Calculations on trigonal Zn$_2$CaN$_2$ [P-3m1] with DFT-r2SCAN yield a B$_0$ of 135 GPa.
Calculations on orthorhombic Bi$_2$Co$_2$TaSc [Pmn2$_1$] with DFT-r2SCAN yield a volume of 18.9 Å3/atom.
With DFT-HSE06, we obtain for In2GaF5 [C2/c] a theoretical direct band gap of 3.19 eV and a theoretical band gap with SOC of 2.90 eV.
With DFT-r2SCAN, we obtain for the orthorhombic Nd$_3$Li$_4$Ge$_4$ (011) surface [Immm] (LiNd termination above Ge) a workfunction of 3.20 eV.
Calculations on orthorhombic In$_2$AuCuS$_4$ [Fmm2] with DFT-r2SCAN yield a ratio of bulk to shear moduli (K/G) of 2.86, a longitudinal wave velocity of 3.74 km s⁻¹, a transverse wave speed c$_T$ of 1.83 km s⁻¹, an average elastic wave velocity v$_m$ of 2.05 km s⁻¹, a Debye temperature T$_D$ of 216 K and a minimal lattice thermal conductivity (k$_{min}$) of 0.51 W/m-K.
With HISS, we obtain for tetragonal Al$_2$ZnSiN$_4$ [P-42m] a theoretical E$_g$ (HISS) of 4.95 eV and a theoretical difference between the lowest direct and fundamental band gaps (E$_{dir}$ − E$_g$) in HISS of 0.00 eV.
With DFT-r2SCAN, we obtain for the Lu$_3$Si/HfO$_2$ interface (remark: a learned potential made the glass; this method failed a lab check: effective work function on HfO₂) an effective work function (EWF) of 3.31 eV.
With DFT-PBEsol, we obtain for rhombohedral AlPd$_2$Fe$_2$ [R-3m] a lowest zone-center optical phonon frequency (negative if imaginary) of 146.7 cm⁻¹.
With DFT-r2SCAN, we obtain for Zn3MoN4 [Pmn21] an isotropic average of the static dielectric tensor of 13.7, a mean polar optical phonon energy of 70 meV and a mean energy of the phonon modes ⟨E$_{ph}$⟩ of 46 meV.
In experiments on Ge3As2Te6 (R-3m), the density is 6.29 g/cm³ (trigonal, X-ray density). Calculations on rhombohedral Ge$_3$As$_2$Te$_6$ [R-3m] with r2SCAN+rVV10 yield an energy above the convex hull of 33 meV atom⁻¹, an energy of cohesion of 3.04 eV atom⁻¹, a mass density of 6.31 g/cm^3 and a ΔH$_f$ (incl. SOC) of -0.002 eV atom⁻¹.
With DFT-r2SCAN, we obtain for tetragonal Fe$_8$Ba$_6$S$_{15}$ [I4/m] a theoretical bandgap energy of 0.36 eV.
Calculations on Pd12In3Bi [P4/mmm] with DFT-r2SCAN yield an interband imaginary permittivity ε″ at 0.5 eV of 49, an interband imaginary permittivity ε″ at 0.75 eV of 34, an interband imaginary permittivity ε″ at 1 eV of 34, an interband imaginary permittivity ε″ at 1.25 eV of 41, an interband imaginary permittivity ε″ at 1.5 eV of 47 and an interband imaginary permittivity ε″ at 2 eV of 26.
Calculations on monoclinic Bi$_6$AgS$_9$ [C2/m] with r2SCAN+rVV10 yield a C$_{44}$ of 10.7 GPa, a C$_{55}$ of 23.2 GPa, a C$_{66}$ of 22.8 GPa, a C$_{15}$ of -3.6 GPa, a C$_{25}$ of -2.5 GPa and a C$_{35}$ of -10.5 GPa.
Calculations on orthorhombic AgLaSrTe$_3$ [Cmcm] with r2SCAN+rVV10 shifted to the HSE06 gap yield a long-wavelength index of refraction of 2.80, a high-frequency dielectric constant of 7.85, an index of refraction n for 589 nm light of 3.23, a double refraction at long wavelengths of 0.025, a birefringence at 589 nm of 0.117 and an absorption threshold for vertical transitions at α = 1 μm⁻¹ of 2.02 eV.
Calculations on Ba3B2N4 [P212121] (at 300 K) with DFT-r2SCAN yield a phonon thermal conductivity along the a axis of 1.3 W/m-K, a lattice thermal conductivity along the b axis of 0.98 W/m-K and a LTC along the c-axis of 0.89 W/m-K.
With SCAN, we obtain for Hf2InC MAX phase [P63/mmc] a formation enthalpy of -0.78 eV atom⁻¹.
Calculations on Cd3BeTe4 [P-43m] with full matrix elements in PBEsol, on HSE06's bands yield a hole mobility calculated with full matrix elements of 71 cm²/(V s).
Calculations on free carriers (electrons) in cubic thallium hexachlorostannate (Tl$_2$SnCl$_6$) [Fm-3m] with r2SCAN with spin–orbit coupling yield a Seebeck coefficient (1e+18 cm⁻³ doping, 900 K) of -535 uV/K, a Seebeck coefficient (1e+19 cm⁻³ doping, 900 K) of -338 uV/K and a Seebeck coefficient (1e+20 cm⁻³ doping, 900 K) of -157 uV/K.
Calculations on Ba2LaInSe5 [Cmc21] with r2SCAN+rVV10 yield an average Bader volume per Ba atom of 27.3 Å3, an average Bader volume per La atom of 22.0 Å3, an average Bader volume per In atom of 20.2 Å3 and an average Bader volume per Se atom of 36.2 Å3.
Calculations on monoclinic Ni$_2$Sc$_2$Si [C2/c] with DFT-r2SCAN yield a 3d-projected electron count per Sc site in the occupied bands of 1.9, an E$_F$-referenced center of mass of the occupied Sc 3d partial DOS of -2.18 eV, a 3d-projected electron count per Ni site in the occupied bands of 8.9, an E$_F$-referenced center of mass of the occupied Ni 3d partial DOS of -2.37 eV, a 3p-projected electron count per Si site in the occupied bands of 3.4 and an E$_F$-referenced center of mass of the occupied Si 3p partial DOS of -3.56 eV.
With HISS, we obtain for trigonal Zn$_3$Cd$_3$S$_2$Se$_4$ [P3m1] a theoretical bandgap energy of 2.16 eV.
Calculations on tetragonal Ga$_2$RhRu [P4/mmm] with DFT-HSE06 yield an elastic constant C$_{13}$ of 153.0 GPa, an elastic constant C$_{33}$ of 369.6 GPa, an elastic constant C$_{44}$ of 110.5 GPa, a ν$_{VRH}$ of 0.290, a longitudinal wave velocity of the polycrystalline aggregate of 5.917 km s⁻¹ and an aggregate shear-wave velocity V$_S$ of 3.220 km s⁻¹.
With DFT-r2SCAN, we obtain for monoclinic ordered Rb$_{0.5}$Li$_{0.5}$BiMo$_2$O$_8$ [C2/c] an energy above the convex hull of 0.0 meV atom⁻¹, an energy of cohesion of 5.17 eV atom⁻¹, a mass density of 5.66 g/cm^3 and a ΔH$_f$ (incl. SOC) of -2.002 eV atom⁻¹.
With DFT-HSE06, we obtain for monoclinic SrNi$_2$(AsO$_4$)$_2$·2H$_2$O [C2/m] a theoretical direct band gap of 5.01 eV.
With r2SCAN+U, we obtain for CsLiNpO3 [Cmcm] a principal EFG component V$_{zz}$ at the Cs site of 10.4 ×10²¹ V/m², a Cs quadrupolar asymmetry parameter η$_Q$ of 0.26, an absolute value of the nuclear quadrupole coupling constant of cesium of 0.865 MHz, a maximum cesium nuclear quadrupole resonance (NQR) frequency of 0.184 MHz, a principal EFG component V$_{zz}$ at the Li site of -0.154 ×10²¹ V/m² and a Li quadrupolar asymmetry parameter η$_Q$ of 0.89.
With DFT-r2SCAN, we obtain for Ba2Pd6SiAs [R-3m] a L* of 74, a CIELAB a* of -1, a color parameter b* of 0.00 and a metric chroma C*$_{ab}$ of 1.
Calculations on rhombohedral Ni$_8$MgCa$_3$ [R3m] with r2SCAN with spin–orbit coupling yield an anisotropy constant K of 0.063 MJ/m³, a MAE of 0.0085 meV per magnetic atom and a spin magnetization μ₀M of 0.12 T.
Calculations on Na2BeGeO4 [P21/c] with DFT-r2SCAN yield a one-dimensional rms displacement of Na atoms at 298 K of 0.111 Å, a one-dimensional rms displacement of Be atoms at 298 K of 0.079 Å, a one-dimensional rms displacement of Ge atoms at 298 K of 0.067 Å and a one-dimensional rms displacement of O atoms at 298 K of 0.088 Å.
Calculations on trigonal Zn$_2$BaAs$_2$ [P-3m1] with DFT-r2SCAN yield an elastic shear modulus of 35 GPa and a Young's modulus of 87 GPa.
Calculations on HfAlSi [P-62m] with PET-OMAD-S (machine-learned potential) yield an arithmetic mean of the Voigt and Reuss shear moduli of 62.23 GPa, an E$_{Hill}$ of 160.4 GPa, an elastic constant C$_{11}$ of 204.2 GPa, an elastic constant C$_{12}$ of 93.44 GPa, an elastic constant C$_{13}$ of 82.94 GPa and an elastic constant C$_{33}$ of 213.0 GPa.
With r2SCAN+U, we obtain for AgCu2MgO2(SeO4)2 [P1] a largest spin magnetic moment in an atom-centered sphere of 0.68 μB and a total energy of the lowest non-AM ordering minus that of the lowest AM ordering of -90 meV per magnetic atom.
Calculations on ZnO(10-10) with a LaZn overlayer with DFT-r2SCAN yield an areal energy density of the interface of -2.19 J/m².